First-principles data

Within hybrid DFT (HSE06), orthorhombic ZrTiPt2Si2 [Pmc21] is found to have a density of states within about 0.4 eV of the Fermi level of 0.182 states/eV per atom. Within DFT (r2SCAN), rhombohedral K4PtP2 [R-3m] (remark: doubtful: a missing or small moment may come from starting with too little spin, or none) is found to have a density of states within about 0.4 eV of the Fermi level of 0.660 states/eV per atom. Within hybrid DFT (HSE06), monoclinic Sr2Ni2SnGe3 [Cm] is found to have a density of states within about 0.4 eV of the Fermi level of 0.370 states/eV per atom. Sb substituting for Co in Co2AlSi2 [P-3m1] (1 in 12) was studied in optB88-vdW, where its density of states within about 0.4 eV of the Fermi level equals 0.290 states/eV per atom. orthorhombic Zr4TaNb3N8 [Amm2] was studied in DFT-PBEsol, where its density of states within about 0.4 eV of the Fermi level equals 0.390 states/eV per atom. Au13Cu2 [P-1] was studied in HISS, where its density of states within about 0.4 eV of the Fermi level equals 0.212 states/eV per atom. D024 TiPt3 [P63/mmc] was studied in HISS, where its density of states within about 0.4 eV of the Fermi level equals 0.218 states/eV per atom. Within DFT (r2SCAN), copper-site zinc (ZnCu) in rhombohedral GdCuO3 [R-3c] (site fraction 1/8) (remark: doubtful: the cells may be in different spin or electronic states, so their differences needn't come from the stated change) is found to have a density of states within about 0.4 eV of the Fermi level of 0.126 states/eV per atom, a spin polarisation near the Fermi level of 42.63 % and a net spin moment of the cell of 57 μB. The neutral tin vacancy (VSn) in orthorhombic Y5Ga2Sn [Fmmm] (32-site supercell) was studied in DFT-PBEsol (remark: doubtful: it relaxed to a cell whose proportions differ from the given one's by over 8%), where its density of states within about 0.4 eV of the Fermi level equals 1.164 states/eV per atom. Within vdW-DF3-opt2, a neutral Ca interstitial in Ca5SbP2 [I4/mcm] (32-atom cell) is found to have a density of states within about 0.4 eV of the Fermi level of 0.265 states/eV per atom. Au substituting for Ru in CaRu2Ga3 [Cmcm] (1 in 8) was studied in hybrid DFT (HSE06), where its density of states within about 0.4 eV of the Fermi level equals 0.395 states/eV per atom. Aluminum-site lithium (LiAl) in Cu2Sb-type MnAlGe (site fraction 1/8) was studied in DFT (r2SCAN), where its density of states within about 0.4 eV of the Fermi level equals 0.353 states/eV per atom, its spin polarisation near the Fermi level equals 9.60 %, its net spin moment of the cell equals 17.62 μB and its largest spin moment on one atom equals 2.502 μB. A neutral Ir vacancy in IrInO4 [P2/c] (24-atom cell) was studied in AM05, where its density of states within about 0.4 eV of the Fermi level equals 0.678 states/eV per atom. Y2Pd6PS7 [R3] (far pair) was studied in DFT-PBEsol, where its density of states within about 0.4 eV of the Fermi level equals 0.257 states/eV per atom. monoclinic Pd6MnNiS8 [P2/m] (+0.5% uniaxial strain parallel to [100]) was studied in DFT (r2SCAN), where its density of states within about 0.4 eV of the Fermi level equals 0.256 states/eV per atom, its spin polarisation near the Fermi level equals 3.10 %, its largest spin moment on one atom equals 3.984 μB, its energy relative to the unstrained cell equals 0.124 meV/atom and its uniaxial stress, positive in tension equals 0.478 GPa. K substituting for La (next to 8 Ge and 4 Pt) in La2PtGe3 [Pmm2] (1 in 8) was studied in BEEF-vdW, where its density of states within about 0.4 eV of the Fermi level equals 0.464 states/eV per atom. Within hybrid DFT (HSE06), orthorhombic In5AlP3Sb3 [Amm2] is found to have a density of states within about 0.4 eV of the Fermi level of 0.290 states/eV per atom. A neutral hydrogen interstitial defect (H_i) in tetragonal NbWMo14 [P4/mmm] (32-site supercell) was studied in MS1, where its density of states within about 0.4 eV of the Fermi level equals 0.562 states/eV per atom. Within HISS, monoclinic Pt2NiAgCo8 [P2/m] (-1% uniaxial strain parallel to [010]) is found to have a density of states within about 0.4 eV of the Fermi level of 0.217 states/eV per atom, a spin polarisation near the Fermi level of -28.57 % and a largest spin moment on one atom of 2.370 μB. rhombohedral Sc8C3N [R-3m] was studied in N12, where its density of states within about 0.4 eV of the Fermi level equals 0.768 states/eV per atom. Within DFT (r2SCAN), trigonal TaNb9C5 [P3m1] is found to have a density of states within about 0.4 eV of the Fermi level of 0.383 states/eV per atom. Within r2SCAN+D3(BJ), zinc-site copper (CuZn) in hexagonal Sc2ZnAl3 [P63/mmc] (site fraction 1/6) is found to have a density of states within about 0.4 eV of the Fermi level of 0.646 states/eV per atom. Neutral phosphorus on the palladium site (PPd) in tetragonal BaPd4SnP2 [P4/mmm] (32-site supercell) was studied in r2SCAN+SOC, where its density of states within about 0.4 eV of the Fermi level equals 0.486 states/eV per atom. Within DFT (r2SCAN), a neutral argon interstitial defect (Ar_i) in rhombohedral ScZr4Se8 [R-3m] (26-site supercell) is found to have a density of states within about 0.4 eV of the Fermi level of 0.407 states/eV per atom. Within DFT (r2SCAN), neutral tantalum on the titanium site (TaTi) in trigonal Ti2TaB6 [P-31m] (54-site supercell) is found to have a density of states within about 0.4 eV of the Fermi level of 0.217 states/eV per atom. Within hybrid DFT (HSE06), platinum-site iridium (IrPt) in sudovikovite (PtSe2) (site fraction 1/18) is found to have a density of states within about 0.4 eV of the Fermi level of 0.087 states/eV per atom. BaCaRu3O10 [Cm] was studied in DFT (LDA), where its density of states within about 0.4 eV of the Fermi level equals 0.631 states/eV per atom and its largest spin moment on one atom equals 0.001 μB. Rh substituting for Ir (next to 1 Au and 6 La) in La6Ir2CoAu [R3] (1 in 6) was studied in DFT-PBEsol, where its density of states within about 0.4 eV of the Fermi level equals 0.811 states/eV per atom. Nickel-site ruthenium (RuNi) (next to 3 Ge, 3 Ni, 1 Pt and 3 Si) in monoclinic Pt3Ni5Ge3Si5 [Cm] (site fraction 1/10) was studied in DFT-PBEsol, where its density of states within about 0.4 eV of the Fermi level equals 0.295 states/eV per atom. PdCu4 [P42/m] was studied in hybrid DFT (HSE06), where its density of states within about 0.4 eV of the Fermi level equals 0.224 states/eV per atom. Within DFT (LDA), monoclinic Mo2Re2S5Te2Se [Pm] is found to have a density of states within about 0.4 eV of the Fermi level of 0.402 states/eV per atom. tetragonal Nb5Si3 [I4/mcm] (+1.5% uniaxial strain parallel to [100]) was studied in hybrid DFT (HSE06), where its density of states within about 0.4 eV of the Fermi level equals 0.330 states/eV per atom, its energy relative to the unstrained cell equals 3.968 meV/atom and its uniaxial stress, positive in tension equals 5.272 GPa.